Calculated properties

GFN1-xTB (tight binding) gives tungsten triselenide (WSe3) in Pm-3m, No. 221 (+2.4% (001) biaxial strain) a computed VBM–CBM gap of 0.0 eV. r2SCAN+rVV10 gives SnCdCuAgSe4 in I-4, No. 82 a computed VBM–CBM gap of 0.0 eV. PBEsol gives PtPd5Lu2Si in Cm, No. 8 a computed VBM–CBM gap of 0.0 eV. r2SCAN+rVV10 gives InAg2GeSe4 in Pmn21, No. 31 a computed VBM–CBM gap of 0.0 eV. rSCAN gives ZrCd3 in P4/mmm, No. 123 a computed VBM–CBM gap of 0.0 eV. CAM-B3LYP gives Bi2S2Se in R-3m, No. 166 a computed VBM–CBM gap of 4.2 eV. r2SCAN gives BeNaSb in P63/mmc, No. 194 a computed VBM–CBM gap of 1.2 eV. r2SCAN+rVV10 predicts that C5H8N2O in P-1, No. 2 has a computed VBM–CBM gap of 5.2 eV. BEEF-vdW predicts that Ga2CoO6 in Pnnm, No. 58 (FM state) has a computed VBM–CBM gap of 0.0 eV. HSE06 predicts that AgRb2Cl7 in I4/mmm, No. 139 has a computed VBM–CBM gap of 1.6 eV. SCAN+rVV10 predicts that a thin (0001)-oriented layer of Zn2Pt3 (~11 Å thick ({111} of the parent cubic lattice), outermost Pt replaced by Rh) has a computed VBM–CBM gap of 0.0 eV. LDA (VWN) gives Ni2CuGa in P4/mmm (on the lattice of Pt2CuGa) a computed VBM–CBM gap of 0.0 eV. r2SCAN+rVV10 predicts that Y3LaAs4 in Cmmm, No. 65 has a computed VBM–CBM gap of 0.0 eV. When unstrained SnCdK2S4 (monoclinic) is measured, the band gap is 2.2 eV. HSE06 gives SnCdK2S4 in I-42m, No. 121 (+1.5% (110) biaxial strain, out-of-plane dimension fixed) a computed VBM–CBM gap of 3.1 eV. HSE06 predicts that AmCrTeO6 in P-31c, No. 163 has a computed VBM–CBM gap of 3.3 eV. r2SCAN gives CaCuScS3 in Pnma a computed VBM–CBM gap of 1.3 eV.